Computed values

formula; symmetry; method; remark; result
Ni7PdSi8; Cm, No. 8; PBEsol; -; "unit cell volume (Z = 2) 389.8 Å³; volume per atom 12.18 Å³"
HgMgTe2; P3m1, No. 156; PET-OMat-S (machine-learned potential); -; "unit cell volume 142.7 Å³; number of formula units Z 1; volume per atom 35.68 Å³"
Al2PSb; R3m, No. 160; PBEsol; -; "unit-cell volume (hexagonal axes) 294.9 Å³; number of atoms in the cell 12"
Zr4PdHg; P4/mmm; PET-OMat-S (machine-learned potential); -; "cell volume V 128.7 Å³; number of atoms in the cell 6"
CaGa4Ti2; I4/mmm, No. 139; r2SCAN; -; "conventional cell volume 248.2 Å³; number of formula units Z 2; volume per atom 17.73 Å³"
C23H24Cl2CoN5O2P; P1, No. 1; r²SCAN+rVV10; -; unit cell volume (58 atoms) 587.5 Å³
As4CaKRu4; P4/mmm, No. 123; r2SCAN; -; cell volume V (Z = 1) 198.7 Å³
C9H7FO; P-1, No. 2; r²SCAN+rVV10; -; "volume of the conventional unit cell 669.6 Å³; number of formula units Z 4; volume per atom 9.300 Å³"
Ca4O7V3; Immm, No. 71; r²SCAN+U; -; "unit cell volume 353.9 Å³; number of atoms in the cell 28"
AlLa2Ru2; C2/c, No. 15; PBEsol; -; volume of the conventional unit cell (20 atoms) 426.6 Å³
CMoSiTi; R3m, No. 160; r2SCAN; -; "unit cell volume (hexagonal axes) 156.6 Å³; number of atoms in the cell 12"
Ga4MoZr; C2/m, No. 12; r2SCAN; -; unit-cell volume (24 atoms) 392.4 Å³
Ba2HfTiRh2P4; C222; HSE12; -; "unit cell volume 423.8 Å³; number of formula units Z 2"
Cl6In2RbY; R3, No. 146; HSE06; -; cell volume (hexagonal axes, Z = 3) 1073 Å³
RhCd; P63/mmc; PBEsol; -; "volume of the conventional unit cell (Z = 2) 77.93 Å³; volume per atom 19.48 Å³"
Ge2Sn17; P1, No. 1; r2SCAN; -; "unit cell volume 642.2 Å³; number of formula units Z 1; volume per atom 33.80 Å³"
InLa2Te; Cmcm, No. 63; r2SCAN; -; "conventional cell volume (16 atoms) 541.3 Å³; volume per atom 33.83 Å³"
BaGeMgSe4; P4/nbm, No. 125; r2SCAN; -; cell volume V (Z = 2) 436.4 Å³
CdF4Mg; Cmmm, No. 65; PBE; -; "cell volume V 164.0 Å³; number of formula units Z 2"
NOSnTh2; I-4m2, No. 119; LDA; -; volume of the conventional unit cell (10 atoms) 207.1 Å³
CuOSSc; Pmm2, No. 25; MACE-MPA-0 (machine-learned potential); -; "cell volume V 58.98 Å³; number of formula units Z 1; volume per atom 14.74 Å³"
Ca2CoNiO2; I-42m; PBEsol; -; conventional cell volume (Z = 4) 337.9 Å³
Al7Cu4Ga; R3m, No. 160; PBEsol; -; "unit cell volume (hexagonal axes) 563.4 Å³; number of atoms in the cell 36"
O4PbRa2; I4/mmm, No. 139; HSE06; -; "unit cell volume 259.1 Å³; number of atoms in the cell 14"
As2K2Pd; Cmcm, No. 63; r2SCAN; -; "cell volume (Z = 4) 535.6 Å³; volume per atom 26.78 Å³"
ClV; Fm-3m, No. 225; AM05; not the ground state; unit-cell volume (Z = 4) 135.3 Å³
TaW3; P2/m, No. 10; MACE-MPA-0 (machine-learned potential); -; "unit cell volume 66.16 Å³; number of formula units Z 1; volume per atom 16.54 Å³"
Au5Br4H; I4/mmm, No. 139; PET-OMAD-S+D3(BJ) (machine-learned potential); -; "unit cell volume 492.6 Å³; number of formula units Z 2"
chalcopyrite silver aluminum selenide; -; LAK; -; "unit cell volume 412.8 Å³; number of formula units Z 4"
Mg2SiGeBi4; I-4; HSE06; -; "unit-cell volume 536.7 Å³; number of formula units Z 2; volume per atom 33.54 Å³"
CrTa3; P4/mmm, No. 123; HISS; -; unit-cell volume (4 atoms) 66.12 Å³
Cs2I6Ta; P-3m1, No. 164; MS-PBEl; doubtful: it relaxed to a cell whose proportions differ from the given one's by over 8%; "cell volume V 484.1 Å³; number of atoms in the cell 9"